{"compound": "NbAl2", "space_group": "I4/mmm, No. 139", "method": "r2SCAN", "conventional cell volume (Z = 2) [Å³]": 97.65, "volume per atom [Å³]": 16.28}
{"compound": "SrGe3Si", "space_group": "I4mm, No. 107", "method": "PBEsol+D3(BJ)", "cell volume V (10 atoms) [Å³]": 204.3}
{"compound": "LiTiRhAs", "space_group": "F-43m, No. 216", "method": "r2SCAN", "unit cell volume (16 atoms) [Å³]": 224.5}
{"compound": "CsInBiH", "space_group": "P3m1, No. 156", "method": "LDA", "unit-cell volume (Z = 1) [Å³]": 122.4}
{"compound": "SrW2P2", "space_group": "I4/mmm, No. 139", "method": "r2SCAN", "unit cell volume [Å³]": 198.3, "number of atoms in the cell": 10}
{"compound": "HfZrZn", "space_group": "P63/mmc", "method": "PBEsol", "cell volume V [Å³]": 113.8, "number of formula units Z": 2}
{"compound": "Ra4AsP3H4", "space_group": "R3m, No. 160", "method": "r2SCAN", "conventional cell volume (hexagonal axes, Z = 3) [Å³]": 995.1, "volume per atom [Å³]": 27.64}
{"compound": "Zr2Ga3", "space_group": "Fdd2, No. 43", "method": "r2SCAN", "cell volume (Z = 8) [Å³]": 717.6}
{"compound": "Sb2TeS2", "space_group": "R3m", "method": "r²SCAN+rVV10", "unit-cell volume (hexagonal axes) [Å³]": 403.1, "number of formula units Z": 3, "volume per atom [Å³]": 26.87}
{"compound": "MgZnHg2S4", "space_group": "Cm, No. 8", "method": "HISS", "volume of the unit cell [Å³]": 370.5, "number of atoms in the cell": 16}
{"compound": "KSrP", "space_group": "F-43m", "method": "r2SCAN", "unit cell volume (12 atoms) [Å³]": 406.9}
{"compound": "Sc2RuCd", "space_group": "Fm-3m, No. 225", "method": "r²SCAN+rVV10", "conventional cell volume (Z = 4) [Å³]": 295.0}
{"compound": "RhNiCu", "space_group": "I4mm, No. 107", "method": "SCAN", "volume of the unit cell [Å³]": 71.62, "number of atoms in the cell": 6, "volume per atom [Å³]": 11.94}
{"compound": "CsSiPTe", "space_group": "P-1", "method": "r²SCAN+rVV10", "volume of the unit cell [Å³]": 276.1, "number of formula units Z": 2}
{"compound": "MgCdS2", "space_group": "Pna21, No. 33", "method": "r2SCAN", "volume of the unit cell [Å³]": 383.7, "number of formula units Z": 4, "volume per atom [Å³]": 23.98}
{"compound": "BaP2N4", "space_group": "Ima2", "method": "r2SCAN", "volume of the unit cell (Z = 4) [Å³]": 373.0}